pyrite-type CdSe2
functional: r2SCAN+rVV10
minimum optical phonon frequency at q = 0: 41 cm-1
highest Γ-point phonon frequency including LO–TO splitting: 272 cm-1

Cs3Ag2I2Br3 [No. 139]
functional: r2SCAN+rVV10
electron effective mass for density of states calculations: 0.68 m_0
300 K effective density of conduction-band states N_C: 1.4e+19 cm^-3
E_CB2 − E_CB1: 0.53 eV
hole effective mass: 0.58 m_0
effective hole mass for density of states calculations: 2.2 m_0
300 K effective density of valence-band states N_V: 7.9e+19 cm^-3

Sr3Nb2O8 [No. 166]
functional: r2SCAN
E_f: -3.14 eV atom⁻¹

LaAg2In3 [No. 12]
functional: r2SCAN
reflectance at 450 nm: 58 %
reflectance at 550 nm: 62 %
reflectance at 633 nm: 65 %
reflectance at 650 nm: 65 %

PuNiGa [No. 157], tantalum-for-plutonium substitution, 1 in 9
functional: PBEsol
remark: not the ground state
N(E) within ~0.4 eV of E_F: 1.988 states/eV per atom
spin polarisation near the Fermi level: 71.19 %
cell spin magnetic moment: 39.39 μB
maximum site-projected spin moment: 4.588 μB

La(111) on top of TiN(110)
functional: r2SCAN+rVV10
separation work: 3.03 J/m²
min(W_sep, 2γ_metal): 1.70 J/m²
equilibrium wetting angle θ_eq: 0 deg
vertical distance across the interface: 2.03 Å

MgFeSn4 [No. 140]
functional: r2SCAN
E_f: 0.07 eV atom⁻¹

Tl5AcTe4 [No. 12]
functional: r2SCAN+rVV10
average QTAIM charge of Tl: 0.40 e
average QTAIM charge of Ac: 1.88 e
average QTAIM charge of Te: -0.97 e

La6AuTe5 [No. 12]
functional: r2SCAN+rVV10
B_0: 58 GPa

Zr2Ni6Zn [No. 164]
functional: r2SCAN
unscreened Drude ħω_p: 3.65 eV
minimum Drude plasma frequency over polarization directions: 3.09 eV
lowest plasmon frequency: 13.87 eV
LSPR quality factor −ε′/ε″ (λ = 633 nm): 0.18
solar absorptance α_s (opaque): 37 %
visible light transmittance of a 10 nm film: 18 %

Ce2Te5 [Cmcm]
functional: r2SCAN+rVV10
magnetic moment per atom: 0.26 μ_B/atom

Dy3Ag4Sn4 [No. 71]
functional: r2SCAN
mean interband ε″ (800–2500 nm): 21